Q: What does PBEsol give for Ca₂N₂Br (space group C2/c, monoclinic)?
A: The cell volume V is 351.0 Å³ and the number of formula units Z is 4.

Task: estimate the r²SCAN result for Pd₁₂Cu₆Ga (space group R3̄, rhombohedral).
Answer: cell volume V (hexagonal axes, Z = 3) 790.6 Å³

Q: What does optB86b-vdW give for 2H-NbS₂ (space group P6₃/mmc, hexagonal)?
A: The cell volume V is 113.6 Å³, the number of formula units Z is 2 and the volume per atom is 18.93 Å³.

Task: estimate the LDA+U result for stishovite (SiO₂).
Answer: cell volume V (6 atoms) 46.32 Å³

Q: What does LDA give for GaAlSb2 (space group P3m1)?
A: The cell volume V is 113.5 Å³ and the number of atoms in the cell is 4.

Task: estimate the PET-OMat-S (machine-learned potential) result for Al₅Sb₃Se₃ (space group Pmm2, orthorhombic).
Answer: cell volume V (11 atoms) 322.2 Å³

Task: estimate the PBEsol result for KCaCO₃F (space group P6̄m2, hexagonal).
Answer: cell volume V (Z = 1) 98.35 Å³

Task: estimate the r2SCAN+U result for paramontroseite VO₂ (space group Pnma, orthorhombic).
Answer: cell volume V (12 atoms) 128.2 Å³

Q: What does HSE06 give for MgIr₂CoC (space group P4/mmm, tetragonal)?
A: The cell volume V (Z = 1) is 63.91 Å³.

Task: estimate the r2SCAN+D4 result for anti-CdI2-type Ti₂O (space group P3̄m1, trigonal).
Answer: cell volume V 36.12 Å³, number of atoms in the cell 3 and volume per atom 12.04 Å³

Q: What does MACE-MPA-0 (machine-learned potential) give for MnRhCu6 (space group Fmmm)?
A: The cell volume V is 405.9 Å³ and the number of atoms in the cell is 32.

Q: What does PET-OMat-S (machine-learned potential) give for Cu4TiS4 (space group I-42m)?
A: The cell volume V is 314.8 Å³, the number of atoms in the cell is 18 and the volume per atom is 17.49 Å³.

Task: estimate the HISS result for Co₃In₂B₂ (space group Cmmm, orthorhombic) (remark: doubtful).
Answer: cell volume V 175.4 Å³, number of formula units Z 2 and volume per atom 12.53 Å³

Q: What does GFN1-xTB (tight binding) give for BP (space group P6̄m2, hexagonal)?
A: The cell volume V (2 atoms) is 22.04 Å³.

Task: estimate the PBE+D3(BJ) result for ordered WS₀.₅Se₁.₅ (space group P3m1, trigonal).
Answer: cell volume V (6 atoms) 115.3 Å³ and volume per atom 19.21 Å³

Task: estimate the r²SCAN result for YNbCo (space group P4/nmm).
Answer: cell volume V 119.3 Å³ and number of formula units Z 2

Q: What does r²SCAN give for CaFe2O4-type SrY₂O₄?
A: The cell volume V is 409.4 Å³ and the number of formula units Z is 4.

Task: estimate the r²SCAN result for VMo₃O₆ (space group R3, rhombohedral).
Answer: cell volume V (hexagonal axes) 318.6 Å³ and number of atoms in the cell 30

Q: What does r²SCAN give for LiYPtSn (space group F-43m)?
A: The cell volume V (16 atoms) is 301.3 Å³ and the volume per atom is 18.83 Å³.

Q: What does PW91 give for Ag₆NbVO₈ (space group C2, monoclinic)?
A: The cell volume V is 498.3 Å³ and the number of formula units Z is 2.

Q: What does PBEsol give for Hf₂NiCu₃Ga₂ (space group P3m1, trigonal)?
A: The cell volume V (Z = 1) is 115.7 Å³.

Q: What does r²SCAN give for MgSnS₂ (space group Pmm2, orthorhombic)?
A: The cell volume V is 258.2 Å³ and the number of atoms in the cell is 12.

Q: What does vdW-DF3-opt1 give for TiNb₃P₄ (space group Pmm2, orthorhombic)?
A: The cell volume V (8 atoms) is 120.3 Å³.

Task: estimate the HSE06 result for CuNi5B6 (space group Cm).
Answer: cell volume V (24 atoms) 210.6 Å³

Task: estimate the RPBE result for TiWCP (space group R3m).
Answer: cell volume V (hexagonal axes, 12 atoms) 156.3 Å³ and volume per atom 13.03 Å³

Task: estimate the r2SCAN+D3(BJ) result for Y₂Cu₂O₅ (space group C2/m, monoclinic).
Answer: cell volume V (Z = 2) 215.5 Å³

Task: estimate the MS0 result for SrHfO3 (space group R-3).
Answer: cell volume V (hexagonal axes) 442.9 Å³, number of formula units Z 6 and volume per atom 14.76 Å³

Q: What does r²SCAN give for HfMoRu (space group P2/m, monoclinic)?
A: The cell volume V is 197.4 Å³ and the number of atoms in the cell is 12.

Task: estimate the r²SCAN result for Sr₃Ca₄La (space group Im3̄m, cubic).
Answer: cell volume V (16 atoms) 741.6 Å³

Q: What does PET-OMat-S (machine-learned potential) give for Mn₂PdZn (space group P4/mmm, tetragonal) (remark: not the ground state)?
A: The cell volume V is 58.76 Å³, the number of formula units Z is 1 and the volume per atom is 14.69 Å³.

Q: What does r2SCAN+rVV10 give for ZnIn₂SnSb₄ (space group P4̄2₁m, tetragonal)?
A: The cell volume V (Z = 4) is 1050 Å³.

Task: estimate the r2SCAN+D3(BJ)-ATM result for BaSr₂Au₃O₆ (space group C2/m, monoclinic).
Answer: cell volume V (24 atoms) 497.0 Å³ and volume per atom 20.71 Å³